First-principles data

DFT-r2SCAN gives Ni2Fe5 (I4/mmm) a critical strain at the ideal tensile strength of 10 % and an ideal tensile strength along the c axis of 4.90 GPa.